Simulation summary

formula  space group  functional  result
NbAgRb2Se4  Fddd, orthorhombic  r²SCAN+rVV10  elastic modulus c44 4.3 GPa; elastic modulus c55 6.2 GPa; elastic modulus c66 12.1 GPa
CuNi8Sc3  R3m, rhombohedral  DFT-r2SCAN  elastic modulus c11 267 GPa; elastic modulus c12 117 GPa; elastic modulus c13 103 GPa; elastic modulus c33 277 GPa; elastic modulus c44 64.3 GPa; elastic modulus c14 -10.9 GPa